Computed values

## NiSe (Cmcm)
DFT (LDA) results
density: 7.45 g/cm³
energy above competing phases: 63 meV/atom
states at Fermi level: 0.49 per eV per atom
experimental value: NiSe (phase not stated): density 7.2 g/cm³ (300 K)

## LuZn3N3 (P63/mmc)
r2SCAN with spin–orbit coupling results
valence spin splitting: 0.00 meV
valence spin splitting coefficient α: 0.00 eV Å
conduction spin splitting: 0.00 meV
conduction spin splitting coefficient α: 0.00 eV Å

## InPd<sub>2</sub>Ce (P6<sub>3</sub>/mmc), (10-10) slab, 8.0 Å film
DFT (r2SCAN) results
remark: doubtful: it includes the strain energy of another functional's geometry
surface energy: 1.5 J/m²

## Pd<sub>21</sub>Mg<sub>2</sub>P<sub>6</sub> (Fm-3m)
DFT (r2SCAN) results
remark: metallic, and in good metals electrons carry most of the heat
bulk over shear modulus: 3.82
longitudinal sound speed: 4.89 km/s
transverse sound speed: 2.16 km/s
mean sound speed: 2.43 km/s
Debye temperature: 294 K
minimum lattice thermal conductivity: 0.85 W/(m K)

## HfSiO4 (I41/amd), +2% biaxial strain in the (110) plane, other dimensions held
DFT (r2SCAN) results
energy relative to the unstrained cell: 14.50 meV/atom
mean in-plane stress, positive in tension: 10.34 GPa

## CoHoSi<sub>2</sub> (Cmcm)
DFT (r2SCAN) results
rms displacement along one axis at 298 K (Ho): 0.072 Å
rms displacement along one axis at 298 K (Co): 0.076 Å
rms displacement along one axis at 298 K (Si): 0.079 Å

## a-Al<sub>23.3</sub>Hf<sub>9</sub>La<sub>8.6</sub>O<sub>45.5</sub>N<sub>13.6</sub>
r2SCAN with HSE06's shift results
remark: a learned potential made the glass
computed Tauc gap: 4.43 eV
refractive index at 633 nm: 1.987

## BiIn<sub>2</sub>Ca<sub>8</sub> (Immm)
DFT (r2SCAN) results
computed band gap with spin-orbit coupling: 0.00 eV

## VTaBr<sub>6</sub> (P-31m)
r2SCAN+U+rVV10 results
sizes of spin moments (with spin-orbit coupling, Ta): 0.43 μB
sizes of spin moments (with spin-orbit coupling, V): 2.39 μB

## LiCo2P3O10 (P21/m)
hybrid DFT (HSE06) results
electronic permittivity: 2.83
refractive index: 1.68
birefringence: 0.017
reflectance below the gap: 0.065
electronic polarisability: 15.8 Å³ per formula unit

## Sn<sub>4</sub>CuAuNi<sub>2</sub> (P312)
HSE12s results
remark: doubtful: it includes the strain energy of another functional's geometry
energy relative to the P-3m1 order: 7.957 meV/atom

## TiIrCuAl (F-43m), neutral Ti-on-Al antisite, 32-atom cell, from the pure elements
PET-OMAD-S (machine-learned potential) results
formation energy: 0.6 eV